Formula & Space group & System & experiment & Method & Remark & Result \\
\hline
Ti3AuAl2 & P4/mmm & - & - & EAM (force field) & without LO-TO splitting & ω_max(Γ) 269 cm^-1 \\
RhRb2Se2 & No. 71 & - & - & DFT-HSE06 & - & theoretical band gap 1.36 eV \\
Sc2Ti2CBi2 & No. 139 & - & - & DFT-r2SCAN & - & stiffness matrix element C11 158 GPa; stiffness matrix element C12 36.8 GPa; stiffness matrix element C13 29.0 GPa; stiffness matrix element C33 176 GPa; stiffness matrix element C44 28.5 GPa; stiffness matrix element C66 52.3 GPa \\
RhLiCs2I6 & No. 164 & - & - & r2SCAN+rVV10 & - & hole effective mass in the ab plane 1.1 m0; effective hole mass along the crystallographic c axis 1.9 m0 \\
BiLa3Se6 & No. 58 & - & - & r2SCANh & - & magnetization M 0.00 μ_B/atom \\
Hf4Rb4Ge3O16 & No. 7 & - & - & r2SCANh & - & static εr 8.5 \\
germanium monohydride/hafnium disulfide vdW heterojunction & - & - & - & r2SCAN+rVV10 with HSE06 band edges & unreliable, as it has next to no gap; this method failed a lab check: barrier for holes & valence band offset Ev(HfS2) − Ev(GeH) -1.704 eV \\
InZnAgSe3 & No. 8 & strontium on the silver site & - & DFT-HSE06 & - & (+/0) defect level above the top of the valence band 0.94 eV; donor ionization energy (+/0) 0.01 eV \\
NbCrI6 & No. 8 & - & - & r2SCAN+U+rVV10 & - & average atomic basin volume of chromium from Bader analysis 12.1 Å³; average atomic basin volume of niobium from Bader analysis 15.4 Å³; average atomic basin volume of iodine from Bader analysis 43.9 Å³ \\
VZnO3F & No. 11 & holes & - & r2SCAN + spin-orbit coupling & - & peak thermoelectric power factor per relaxation time at 300 K 33 ×10¹⁰ W/(m K² s); peak thermoelectric power factor per relaxation time at 600 K 44 ×10¹⁰ W/(m K² s); peak thermoelectric power factor per relaxation time at 900 K 45 ×10¹⁰ W/(m K² s) \\
BiGaIn5 & No. 123 & - & - & DFT-r2SCAN & - & absorptive part of the interband relative permittivity at 0.5 eV 156; absorptive part of the interband relative permittivity at 0.75 eV 104; absorptive part of the interband relative permittivity at 1 eV 59; absorptive part of the interband relative permittivity at 1.25 eV 44; absorptive part of the interband relative permittivity at 1.5 eV 35; absorptive part of the interband relative permittivity at 2 eV 19 \\
In3Ir2La2 & No. 12 & - & - & DFT-r2SCAN & - & electric field gradient Vzz at La -12.5 ×10²¹ V/m²; La quadrupolar asymmetry parameter ηQ 0.45; La quadrupolar coupling magnitude 62.4 MHz; highest La NQR frequency 13.1 MHz \\
Ca3Zn2Ge4 & C2/m & - & - & PET-OMAD-S (machine-learned potential) & - & mean atomic volume 20.6 Å³/atom \\
Mg3LaSb3 & No. 148 & - & - & r2SCAN+rVV10 & - & root mean square atomic displacement (La, ∥ c, 298 K) 0.096 Å; La RMS displacement ⊥ c at 298 K 0.097 Å; root mean square atomic displacement (Mg, ∥ c, 298 K) 0.117 Å; Mg RMS displacement ⊥ c at 298 K 0.113 Å; root mean square atomic displacement (Sb, ∥ c, 298 K) 0.104 Å; Sb RMS displacement ⊥ c at 298 K 0.100 Å \\
TbBaNaBr6 & No. 163 & - & - & r2SCAN+rVV10 & - & electron effective mass 2.80 m0 \\
β-Ga2O3 & No. 12 & titanium on the gallium site & - & DFT-HSE06 & shallow levels aren't counted & highest thermodynamically stable charge state 1 e; lowest stable charge state 0 e \\
C16H12N8S2 & No. 2 & - & - & r2SCAN+rVV10 & - & conduction-band density-of-states effective mass 8.8 m0; effective density of states in the conduction band at 300 K 6.6e+20 cm⁻³; splitting between the lowest and second-lowest conduction bands 0.78 eV; effective hole mass 7.9 m0; valence-band density-of-states effective mass 8.3 m0; effective density of states in the valence band at 300 K 6e+20 cm⁻³ \\
Pt2RhLa4 & No. 12 & - & - & DFT-r2SCAN & - & bulk elastic modulus 46 GPa \\
PbO2 & No. 62 & - & PbO2 (tetragonal, P42/mnm): formation enthalpy = -277.4 kJ/mol (298 K) & SevenNet-0 (machine-learned potential) & - & heat of formation -0.82 eV per atom \\
Y3Ge2Si2 (001) surface & No. 12 & 20.0 Å thick film & - & DFT-r2SCAN & - & density of electronic states g(E) within roughly 0.2 eV on either side of the Fermi level 0.418 states/eV per atom \\
C16H14CdN6 & P21/c & - & - & r2SCAN+rVV10 & - & electron occupation of the 4d subshell per cadmium atom 10; VBM-referenced center of mass of the occupied Cd 4d partial DOS -6.20 eV; electron occupation of the 2p subshell per carbon atom 2.7; VBM-referenced center of mass of the occupied C 2p partial DOS -5.14 eV; electron occupation of the 2p subshell per nitrogen atom 3.7; VBM-referenced center of mass of the occupied N 2p partial DOS -3.90 eV \\
CoPbRbCl5 & No. 15 & - & - & r2SCAN+U+rVV10 & - & electric field gradient Vzz at Co -1.70 ×10²¹ V/m²; Co quadrupolar asymmetry parameter ηQ 0.97; Co quadrupolar coupling magnitude 17.3 MHz; highest Co NQR frequency 3.32 MHz \\
Sc6GeC2S3 & C2/m & - & - & DFT-r2SCAN & - & absorption cross section per particle volume (C_abs/V) for a small sphere immersed in water, 400 to 700 nm 13 μm²/μm³; absorption cross section per particle volume (C_abs/V) for a small sphere immersed in water, 700 to 1350 nm 4.9 μm²/μm³ \\
ZnAs2 & No. 14 & n-type carriers & - & r2SCAN + spin-orbit coupling & The undoped crystal's own electrons and holes change the coefficient by 10 μV/K or more up to 10¹⁸ per cm³ at 600 K and up to 10¹⁹ at 900 K, and the second set's often at heavier doping and lower temperature too. Those values hang on the gap, and on giving electrons and holes the same relaxation time. r2SCAN usually makes a gap too narrow. HSE06 gives these bands a gap of 0.91 eV & peak thermoelectric power factor per relaxation time at 300 K 9.0 ×10¹⁰ W/(m K² s); peak thermoelectric power factor per relaxation time at 600 K 24 ×10¹⁰ W/(m K² s); peak thermoelectric power factor per relaxation time at 900 K 40 ×10¹⁰ W/(m K² s) \\
TaNb5N10 & Cm & - & - & DFT-HSE06 & - & heat of formation -0.98 eV per atom \\
YNbO4 & P2/c & (010) surface, 5.4 Å film & - & DFT-PBEsol & - & valence band maximum below the vacuum level 7.04 eV \\
CrVP2O8 & No. 1 & - & - & r2SCAN+U & - & stiffness matrix element C11 254 GPa; stiffness matrix element C12 111 GPa; stiffness matrix element C13 110 GPa; stiffness matrix element C22 249 GPa; stiffness matrix element C23 134 GPa; stiffness matrix element C33 259 GPa \\
Ir2MgLaGe2 & No. 164 & - & - & DFT-r2SCAN & - & electron occupation of the 4s subshell per germanium atom 1.4; mean energy of the filled germanium 4s states measured from the Fermi level -9.45 eV; electron occupation of the 4p subshell per germanium atom 3.0; mean energy of the filled germanium 4p states measured from the Fermi level -3.84 eV \\
Co8Fe4SiGe3 & No. 221 & - & - & PBEsol+DMFT & - & largest paramagnetic-state d-shell local moment at long times 2.583 μB; largest instantaneous d-shell magnetic moment 2.765 μB \\
Ba2SiSb4 & No. 12 & - & - & DFT-r2SCAN & without scattering by electrons & κph,a (300 K, r2SCAN BTE) 1.02 W/(m K); b-axis lattice thermal conductivity at 300 K from the Boltzmann transport equation with r2SCAN 1.54 W/(m K); phonon thermal conductivity along the c axis at 300 K from r2SCAN Boltzmann transport calculations 0.72 W/(m K); κL (avg., isotopically pure, 300 K, r2SCAN-BTE) 1.12 W/(m K); max. principal κL (300 K, BTE, r2SCAN) 1.54 W/(m K) \\
C8H12N2NiO4S & No. 26 & - & - & r2SCAN+rVV10 & - & bulk elastic modulus 42 GPa \\
IrGeP & No. 31 & n-type carriers & - & HSE06 + spin-orbit coupling & - & thermopower at 600 K for a doping level of 1e+18 cm⁻³ -310 μV K⁻¹; thermopower at 600 K for a doping level of 1e+19 cm⁻³ -396 μV K⁻¹; thermopower at 600 K for a doping level of 1e+20 cm⁻³ -216 μV K⁻¹; thermopower at 600 K for a doping level of 1e+21 cm⁻³ -72 μV K⁻¹ \\